First-principles data

Within r2SCAN, MoMnAs (No. 216) is found to have a unit cell volume (Z = 4) of 176.5 Å³.
Pb₃Zn₃SeTe₅ (No. 156) was studied in PBEsol, where its unit cell volume (12 atoms) equals 404.3 Å³.
Within PBEsol, InAl₄SbAs₄ (No. 160) is found to have a unit cell volume (hexagonal axes) of 752.4 Å³, a number of formula units Z of 3 and a volume per atom of 25.08 Å³.
Within r²SCAN+rVV10, LaAlTa₂O₈ (No. 65) is found to have a unit cell volume (Z = 2) of 296.2 Å³.
Within r²SCAN+U, Sm2CoScO6 (P21/c) is found to have a unit cell volume of 230.8 Å³, a number of atoms in the cell of 20 and a volume per atom of 11.54 Å³.
TiAl4 (I4/m) was studied in r2SCAN, where its unit cell volume (Z = 2) equals 158.8 Å³ and its volume per atom equals 15.88 Å³.
Ba₂SrMgTe₄ (No. 10) was studied in r2SCAN, where its unit cell volume (8 atoms) equals 302.5 Å³.
Fe₂Rh (No. 227) was studied in r2SCAN, where its unit cell volume (Z = 8) equals 305.6 Å³.
ScMo2O6 (P42/mnm) was studied in HSE06, where its unit cell volume equals 204.5 Å³, its number of atoms in the cell equals 18 and its volume per atom equals 11.36 Å³.
Within r2SCAN, lithium superoxide (LiO₂) (No. 61) is found to have a unit cell volume of 115.0 Å³ and a number of formula units Z of 4.
Within r2SCAN, Hf₂NiSn (No. 11) is found to have a unit cell volume of 155.5 Å³, a number of atoms in the cell of 8 and a volume per atom of 19.44 Å³.
Within r2SCAN, Ra₂Ba₂Pd₁₁Cd₂ (No. 166) is found to have a unit cell volume (hexagonal axes, Z = 3) of 1138 Å³.
Within PBEsol, Hf2Pd3Ag (P4mm) is found to have a unit cell volume (Z = 1) of 101.1 Å³.
Ag₂Au₂SnSb (No. 99) was studied in r2SCAN, where its unit cell volume equals 123.1 Å³ and its number of formula units Z equals 1.
Within PBEsol, LaHfSbO₆ (No. 149) is found to have a unit cell volume of 128.2 Å³ and a number of atoms in the cell of 9.
Within r²SCAN+rVV10, Mo₂AlN (No. 194) is found to have a unit cell volume (8 atoms) of 101.2 Å³.
Within PBEsol, Ru₂N (No. 58) is found to have a unit cell volume of 67.25 Å³ and a number of atoms in the cell of 6.
Within PET-MAD-S 1.6 (machine-learned potential), cubic RbCdF3 (Pm-3m) is found to have a unit cell volume of 85.63 Å³ and a number of atoms in the cell of 5.
VTaCSe₂ (No. 156) was studied in rVV10, where its unit cell volume (5 atoms) equals 83.27 Å³.
NaPd₂Sb₂ (No. 139) was studied in r2SCAN, where its unit cell volume (Z = 2) equals 230.7 Å³ and its volume per atom equals 23.07 Å³.
RuCo5 (Cmmm) was studied in PBEsol, where its unit cell volume (12 atoms) equals 129.3 Å³.
Within r²SCAN+D4, Th3Si2 (P4/mbm) is found to have a unit cell volume (10 atoms) of 254.6 Å³ and a volume per atom of 25.46 Å³.
CuAlOTe (No. 129) was studied in PBEsol, where its unit cell volume equals 121.9 Å³, its number of formula units Z equals 2 and its volume per atom equals 15.24 Å³.
tetragonal FeTe (P4/nmm) was studied in PBE+D3(BJ), where its unit cell volume equals 81.54 Å³ and its number of atoms in the cell equals 4.
Within r2SCAN, rubidium hexafluorohafnate (Rb₂HfF₆) (No. 225) is found to have a unit cell volume of 670.7 Å³ and a number of atoms in the cell of 36.
AsS₂ (No. 12) was studied in HSE06+D3, where its unit cell volume equals 281.4 Å³ and its number of atoms in the cell equals 12.
AcInN2 (Pnma) was studied in HSE06, where its unit cell volume (16 atoms) equals 262.9 Å³.
Within PBE, HFeSe₂ (No. 58) is found to have a unit cell volume (Z = 2) of 114.9 Å³.
Within r2SCAN, KScMo₁₂S₂₆ (No. 174) is found to have a unit cell volume (40 atoms) of 966.4 Å³ and a volume per atom of 24.16 Å³.
Ni₃Mn(PO₄)₄ (No. 6) was studied in r²SCAN+U, where its unit cell volume (24 atoms) equals 253.9 Å³.
Within HSE06, Mn₄FePtPd₄ (No. 99) (remark: not the ground state) is found to have a unit cell volume of 152.8 Å³ and a number of atoms in the cell of 10.
Cu₂AgVTe₄ (No. 111) was studied in SCAN, where its unit cell volume equals 214.7 Å³ and its number of formula units Z equals 1.